First-principles data

PET-OMAD-S (machine-learned potential) predicts that AlRbP (space group C2/m) has a volume of the conventional unit cell (12 atoms) of 301.5 Å³.